Compound & Space group & Case & Functional & Energy separation between spin-up and spin-down conduction band minima from one-shot GW on HSE06 [eV] & Valence band edge spin splitting (HSE06+G0W0) [eV] \\
\hline
Ag$_{2}$RuCO$_{2}$F$_{6}$ & P-1, No. 2 & start: HSE06 & G0W0 from HSE06 & 0.00 & 0.00 \\